| compound | space group | functional | remark | result |
|---|---|---|---|---|
| YTaPt2Sn2 | Pmn21 | r2SCAN shifted to the HSE06 gap | - | calculated absorption edge offset above Eg 0.58 eV; threshold energy for direct absorption of 10 per micrometer 1.97 eV; direct contribution to the absorption coefficient at 589 nm 28 per μm; maximum theoretical PV efficiency for a 0.5-micrometer-thick absorber (direct absorption only) 17.7 % |
| Bi2Cu2ZrO4Se2 | I4/mmm | r2SCAN shifted to the HSE06 gap | - | calculated absorption edge offset above Eg 0.37 eV; threshold energy for direct absorption of 10 per micrometer 2.19 eV; direct contribution to the absorption coefficient at 589 nm 8.1 per μm; maximum theoretical PV efficiency for a 0.5-micrometer-thick absorber (direct absorption only) 21.4 % |
| Eu(SeO3)Br | Pnma | r2SCAN shifted to the HSE06 gap | - | calculated absorption edge offset above Eg 0.01 eV; threshold energy for direct absorption of 10 per micrometer 2.28 eV; direct contribution to the absorption coefficient at 589 nm 0.00 per μm; maximum theoretical PV efficiency for a 0.5-micrometer-thick absorber (direct absorption only) 17.1 % |
| TbYCr2O8 | F222 | r2SCAN+U shifted to the HSE06 gap | 4f levels left out | calculated absorption edge offset above Eg 0.32 eV; threshold energy for direct absorption of 10 per micrometer 2.35 eV; direct contribution to the absorption coefficient at 589 nm 0.00 per μm; maximum theoretical PV efficiency for a 0.5-micrometer-thick absorber (direct absorption only) 9.3 % |
| HgSiSe3 | P-1 | r2SCAN+rVV10 shifted to the HSE06 gap | - | calculated absorption edge offset above Eg 0.37 eV; threshold energy for direct absorption of 10 per micrometer 3.13 eV; direct contribution to the absorption coefficient at 589 nm 0.00 per μm; maximum theoretical PV efficiency for a 0.5-micrometer-thick absorber (direct absorption only) 10.6 % |
| Mn3Rh2Se8 | C2/m | r2SCAN shifted to the HSE06 gap | - | calculated absorption edge offset above Eg 0.24 eV; threshold energy for direct absorption of 10 per micrometer 1.15 eV; direct contribution to the absorption coefficient at 589 nm 51 per μm; maximum theoretical PV efficiency for a 0.5-micrometer-thick absorber (direct absorption only) 15.6 % |
| V2O2IBr | Pmm2 | r2SCAN+U+rVV10 shifted to the HSE06 gap | - | calculated absorption edge offset above Eg 0.47 eV; maximum theoretical PV efficiency for a 0.5-micrometer-thick absorber (direct absorption only) 15.3 % |
| Na2RuH6 | Cmcm | r2SCAN shifted to the HSE06 gap | - | calculated absorption edge offset above Eg 0.74 eV; threshold energy for direct absorption of 10 per micrometer 3.28 eV; direct contribution to the absorption coefficient at 589 nm 0.66 per μm; maximum theoretical PV efficiency for a 0.5-micrometer-thick absorber (direct absorption only) 16.4 % |
| SrPuO4 | C2/m | r2SCAN shifted to the HSE06 gap | - | calculated absorption edge offset above Eg 0.80 eV; threshold energy for direct absorption of 10 per micrometer 2.31 eV; direct contribution to the absorption coefficient at 589 nm 0.65 per μm; maximum theoretical PV efficiency for a 0.5-micrometer-thick absorber (direct absorption only) 13.5 % |
| AgV2(PO4)3 | R-3c | r2SCAN+U shifted to the HSE06 gap | - | calculated absorption edge offset above Eg 0.03 eV; threshold energy for direct absorption of 10 per micrometer 2.55 eV; direct contribution to the absorption coefficient at 589 nm 0.00 per μm; maximum theoretical PV efficiency for a 0.5-micrometer-thick absorber (direct absorption only) 12.0 % |
| HfNb4S8 | P63/mmc | r2SCAN shifted to the HSE06 gap | - | calculated absorption edge offset above Eg 0.50 eV; threshold energy for direct absorption of 10 per micrometer 1.49 eV; direct contribution to the absorption coefficient at 589 nm 33 per μm; maximum theoretical PV efficiency for a 0.5-micrometer-thick absorber (direct absorption only) 6.1 % |
| Na2NbF6 | P42/mnm | r2SCAN shifted to the HSE06 gap | - | calculated absorption edge offset above Eg 5.42 eV; threshold energy for direct absorption of 10 per micrometer 8.00 eV; direct contribution to the absorption coefficient at 589 nm 0.00 per μm; maximum theoretical PV efficiency for a 0.5-micrometer-thick absorber (direct absorption only) 0.8 % |
| RbAg2NbBr8 | P-1 | r2SCAN+rVV10 shifted to the HSE06 gap | - | calculated absorption edge offset above Eg 0.00 eV; threshold energy for direct absorption of 10 per micrometer 1.31 eV; direct contribution to the absorption coefficient at 589 nm 20 per μm; maximum theoretical PV efficiency for a 0.5-micrometer-thick absorber (direct absorption only) 24.6 % |
| Sr3GeCl2 | Immm | r2SCAN+rVV10 shifted to the HSE06 gap | - | calculated absorption edge offset above Eg 0.09 eV; threshold energy for direct absorption of 10 per micrometer 1.43 eV; direct contribution to the absorption coefficient at 589 nm 24 per μm; maximum theoretical PV efficiency for a 0.5-micrometer-thick absorber (direct absorption only) 9.5 % |
| CuCoSiS4 | Imma | r2SCAN shifted to the HSE06 gap | - | calculated absorption edge offset above Eg 0.25 eV; threshold energy for direct absorption of 10 per micrometer 1.97 eV; direct contribution to the absorption coefficient at 589 nm 19 per μm; maximum theoretical PV efficiency for a 0.5-micrometer-thick absorber (direct absorption only) 24.9 % |
| Fe3TiSb2(PO4)6 | P1 | r2SCAN+U shifted to the HSE06 gap | - | calculated absorption edge offset above Eg 0.01 eV; threshold energy for direct absorption of 10 per micrometer 3.65 eV; direct contribution to the absorption coefficient at 589 nm 0.095 per μm; maximum theoretical PV efficiency for a 0.5-micrometer-thick absorber (direct absorption only) 5.9 % |
| CrW3(PO4)6 | P1 | r2SCAN+U shifted to the HSE06 gap | - | calculated absorption edge offset above Eg 0.15 eV; threshold energy for direct absorption of 10 per micrometer 3.92 eV; direct contribution to the absorption coefficient at 589 nm 3.9 per μm; maximum theoretical PV efficiency for a 0.5-micrometer-thick absorber (direct absorption only) 21.3 % |
| GaCr3Se5 | C2/m | r2SCAN shifted to the HSE06 gap | - | calculated absorption edge offset above Eg 0.42 eV; threshold energy for direct absorption of 10 per micrometer 1.66 eV; direct contribution to the absorption coefficient at 589 nm 28 per μm; maximum theoretical PV efficiency for a 0.5-micrometer-thick absorber (direct absorption only) 16.9 % |
| Ba4P2O | I4/mmm | r2SCAN+rVV10 shifted to the HSE06 gap | - | calculated absorption edge offset above Eg 0.03 eV; threshold energy for direct absorption of 10 per micrometer 2.45 eV; direct contribution to the absorption coefficient at 589 nm 7.6 per μm; maximum theoretical PV efficiency for a 0.5-micrometer-thick absorber (direct absorption only) 31.4 % |
| K2SeS2 | Cmc21 | r2SCAN+rVV10 shifted to the HSE06 gap | - | calculated absorption edge offset above Eg 0.06 eV; threshold energy for direct absorption of 10 per micrometer 2.87 eV; direct contribution to the absorption coefficient at 589 nm 1.7 per μm; maximum theoretical PV efficiency for a 0.5-micrometer-thick absorber (direct absorption only) 20.6 % |
| KNiScS3 | P21/m | r2SCAN shifted to the HSE06 gap | - | calculated absorption edge offset above Eg 0.06 eV; threshold energy for direct absorption of 10 per micrometer 1.45 eV; maximum theoretical PV efficiency for a 0.5-micrometer-thick absorber (direct absorption only) 31.0 % |
| CsBaZnF6 | Imma | r2SCAN shifted to the HSE06 gap | - | calculated absorption edge offset above Eg 0.13 eV; threshold energy for direct absorption of 10 per micrometer 2.31 eV; direct contribution to the absorption coefficient at 589 nm 0.46 per μm; maximum theoretical PV efficiency for a 0.5-micrometer-thick absorber (direct absorption only) 20.3 % |
| Sr3GeO | Imma | r2SCAN+rVV10 shifted to the HSE06 gap | - | calculated absorption edge offset above Eg 0.06 eV; threshold energy for direct absorption of 10 per micrometer 1.30 eV; direct contribution to the absorption coefficient at 589 nm 26 per μm; maximum theoretical PV efficiency for a 0.5-micrometer-thick absorber (direct absorption only) 17.9 % |
| TlSr2YCu2O7 | Pmm2 | r2SCAN shifted to the HSE06 gap | - | calculated absorption edge offset above Eg 0.85 eV; threshold energy for direct absorption of 10 per micrometer 3.16 eV; direct contribution to the absorption coefficient at 589 nm 0.00 per μm; maximum theoretical PV efficiency for a 0.5-micrometer-thick absorber (direct absorption only) 3.0 % |
| Ca2ZnN2 | I4/mmm | r2SCAN shifted to the HSE06 gap | - | calculated absorption edge offset above Eg 0.96 eV; threshold energy for direct absorption of 10 per micrometer 2.93 eV; direct contribution to the absorption coefficient at 589 nm 0.032 per μm; maximum theoretical PV efficiency for a 0.5-micrometer-thick absorber (direct absorption only) 6.9 % |
| BaCaHgP2 | Cmc21 | r2SCAN+rVV10 shifted to the HSE06 gap | - | calculated absorption edge offset above Eg 0.25 eV; threshold energy for direct absorption of 10 per micrometer 2.19 eV; direct contribution to the absorption coefficient at 589 nm 9.3 per μm; maximum theoretical PV efficiency for a 0.5-micrometer-thick absorber (direct absorption only) 26.3 % |
| Ba3InAl2O8 | C2/m | r2SCAN shifted to the HSE06 gap | - | calculated absorption edge offset above Eg 0.14 eV; threshold energy for direct absorption of 10 per micrometer 2.53 eV; direct contribution to the absorption coefficient at 589 nm 0.00 per μm; maximum theoretical PV efficiency for a 0.5-micrometer-thick absorber (direct absorption only) 12.8 % |
| La2AuAs2O | C2/m | r2SCAN shifted to the HSE06 gap | - | calculated absorption edge offset above Eg 0.63 eV; threshold energy for direct absorption of 10 per micrometer 1.60 eV; direct contribution to the absorption coefficient at 589 nm 21 per μm; maximum theoretical PV efficiency for a 0.5-micrometer-thick absorber (direct absorption only) 2.4 % |
| CaAgBiSe3 | P21/m | r2SCAN+rVV10 shifted to the HSE06 gap | - | calculated absorption edge offset above Eg 0.39 eV; threshold energy for direct absorption of 10 per micrometer 2.57 eV; direct contribution to the absorption coefficient at 589 nm 1.2 per μm; maximum theoretical PV efficiency for a 0.5-micrometer-thick absorber (direct absorption only) 17.6 % |
| K2CaCl6 | C2/m | r2SCAN+rVV10 shifted to the HSE06 gap | - | calculated absorption edge offset above Eg 0.02 eV; threshold energy for direct absorption of 10 per micrometer 4.09 eV; direct contribution to the absorption coefficient at 589 nm 0.00 per μm; maximum theoretical PV efficiency for a 0.5-micrometer-thick absorber (direct absorption only) 0.0 % |
| BiAlSe3 | Ama2 | r2SCAN+rVV10 shifted to the HSE06 gap | - | calculated absorption edge offset above Eg 0.34 eV; threshold energy for direct absorption of 10 per micrometer 2.76 eV; direct contribution to the absorption coefficient at 589 nm 0.00 per μm; maximum theoretical PV efficiency for a 0.5-micrometer-thick absorber (direct absorption only) 9.9 % |
| barium trisulfide (BaS3) | P21212 | r2SCAN+rVV10 shifted to the HSE06 gap | - | calculated absorption edge offset above Eg 0.15 eV; threshold energy for direct absorption of 10 per micrometer 2.77 eV; direct contribution to the absorption coefficient at 589 nm 0.76 per μm; maximum theoretical PV efficiency for a 0.5-micrometer-thick absorber (direct absorption only) 17.6 % |